Simulation summary

PBE gives Al1 As4 Ga4 N1 [R3m] a unit cell volume (hexagonal axes, 30 atoms) of 649.1 Å³.

PET-OMat-S (machine-learned potential) gives Au1 Ge1 N1 [P6_3mc] (remark: doubtful: it relaxed to a cell whose proportions differ from the given one's by over 8%) a conventional cell volume (Z = 2) of 110.7 Å³.

GFN1-xTB (tight binding) predicts that N4 Si2 Zr1 [Pm] has a volume of the conventional unit cell of 176.7 Å³, a number of formula units Z of 2 and a volume per atom of 12.62 Å³.

r2SCAN gives CuP [Cmcm] a conventional cell volume (Z = 4) of 117.6 Å³.

PBEsol gives Ca3FeN3 (calcium iron nitride) [Cmcm] a cell volume V of 410.8 Å³, a number of atoms in the cell of 28 and a volume per atom of 14.67 Å³.

MACE-MPA-0 (machine-learned potential) predicts that Pt2 Si1 Sn1 [Fdd2] (remark: doubtful: it relaxed to a cell whose proportions differ from the given one's by over 8%) has a conventional cell volume of 1145 Å³ and a number of formula units Z of 16.

r²SCAN+rVV10 gives As3Te2 [R-3m] a conventional cell volume (hexagonal axes, 15 atoms) of 389.4 Å³.

r2SCAN predicts that Zr4NbTe4 [I4/m] has a unit cell volume of 447.8 Å³, a number of atoms in the cell of 18 and a volume per atom of 24.88 Å³.